Calculated properties

[r2SCAN+rVV10] Ba4AgGaS6 in P21/c: energy offset between the first and second valence bands = 0.00 eV
[r2SCAN] monoclinic ordered Na0.5Li1.5PbO3 in C2/m, monoclinic: energy offset between the first and second valence bands = 0.00 eV